C₂₆H₃₆N₂O₁₂Zn₃ (P1̄) by r²SCAN+rVV10 → formation enthalpy -0.47 eV atom⁻¹
C₂₀H₁₄Cl₂N₂ (P1̄) by r²SCAN+rVV10 → hole effective mass at 8° from [011] 5.7 m_0, hole effective mass at 11° from [11̄1] 14 m_0, hole effective mass at 13° from [110] 25 m_0
A15 Mo₃Ir by r²SCAN → D(E) averaged from about 0.2 eV below to about 0.2 eV above E_F 1.136 states/eV per atom, modulus of rigidity (Hill average) 118.4 GPa, Hill-averaged Young's modulus 314.0 GPa, C11 539.4 GPa, C12 182.1 GPa, C44 89.34 GPa
La₄Au (I4/m) by r²SCAN → volume-normalized absorption cross section of a small nanosphere in water (400–700 nm) 18 μm²/μm³, volume-normalized absorption cross section of a small nanosphere in water (700–1350 nm) 4.1 μm²/μm³
LaAu₂ZnGa (F222) by HSE06 → volume 21.3 Å³/atom
AuS (gold monosulfide) (P2₁/c) by PET-MAD-S 1.6 (machine-learned potential) → bulk modulus K 46 GPa
NdSmBr₃ (C2/m) by r²SCAN+rVV10 shifted to the HSE06 gap → n (λ = 589 nm, E at 57° to a) 2.39, n(589 nm) at 29° from c 2.37, refractive index along the b axis at 589 nm 3.78
SrCuSi (I4₁md) by PBEsol → D(E) averaged from about 0.2 eV below to about 0.2 eV above E_F 0.484 states/eV per atom
Pd₂PTe₂ (P6₃/mmc) by r²SCAN+rVV10 → bare plasma frequency ω_pl 4.97 eV, rms band velocity at the Fermi level 6.24 ×10⁵ m/s, ρ·λ 13.2 ×10⁻¹⁶ Ω m², minimum plasma energy ħω_p 4.87 eV, max. plasma freq. 5.16 eV, electrical resistivity times electron mean free path (ρ·λ) for transport along the best axis 12.5 ×10⁻¹⁶ Ω m²
beta-lithium gallate by r²SCAN0 → formation enthalpy -2.27 eV atom⁻¹
Ga₄Sb₃N (Pm3̄m) by r²SCAN → volume 20.9 Å³/atom
Ca₂MgAsSb (Cmc2₁), (100)-oriented surface, film 6.6 angstroms in thickness by r²SCAN+D3(BJ) → surface energy 1.07 J m⁻²
amorphous La₂O₃-ZrO₂ (30.5 mol% ZrO₂, balance La₂O₃) by r²SCAN+rVV10 (remark: a learned potential made the glass; this method failed its lab check; its conductivities tend to be low) → thermal conductivity at 300 K from Allen-Feldman theory 0.756 W m-1 K-1, coefficient of thermal diffusivity at 300 K 0.351 mm²/s
MgAlO(PO₄) (P2₁/c), (010)-oriented surface, O termination above O and AlO by r²SCAN → surface energy 1.34 J m⁻²
β-bismuth tetratitanate by AM05 (remark: doubtful: it includes the strain energy of another functional's geometry) → formation enthalpy -2.59 eV atom⁻¹
MoNi₄Pd (F4̄3m) by r²SCAN → avg. Bader vol. (Mo) 13.7 Å³, avg. Bader vol. (Ni) 10.5 Å³, avg. Bader vol. (Pd) 15.2 Å³